La₂GaN₃ (#15), Cr-on-Ga substitution (CrGa) by r2SCAN with HSE06 band edges (remark: further charges may be stable) -> emission FWHM at room temperature for hole capture in charge state +2 0.48 eV
CdZnS₂ (#33), S self-interstitial (Sᵢ) by r2SCAN with HSE06 band edges -> emission linewidth at room temperature for electron capture by the +1 charge state 0.36 eV
SrLaGaO4 (I4mm), Ga on La's site by r2SCAN with HSE06 band edges -> emission linewidth at room temperature for electron capture by the +1 charge state 0.61 eV
Sr₅CaAl₂O₈F₂ (#42), Cr-on-Al substitution (CrAl) by r2SCAN with HSE06 band edges -> emission FWHM at room temperature for hole capture in charge state 0 0.80 eV
Ti₂O(PO₄)₂ (#2), F-on-O substitution (FO), atomic position 2i: 0.25, 1.0, 0.11 by r2SCAN with HSE06 band edges (remark: further charges may be stable) -> emission FWHM at room temperature for hole capture in charge state 0 0.78 eV
strontium yttrate (#63), O self-interstitial (Oᵢ) by r2SCAN with HSE06 band edges -> emission FWHM at room temperature for hole capture in charge state -2 0.67 eV
InGa₂N₃ (#36), vanadium-on-Ga substitution by r2SCAN with HSE06 band edges (remark: further charges may be stable) -> emission FWHM at room temperature for hole capture in charge state +1 0.48 eV
AlTaO4 (Pbcn), interstitial H by r2SCAN with HSE06 band edges (remark: further charges may be stable) -> emission FWHM at room temperature for hole capture in charge state 0 0.69 eV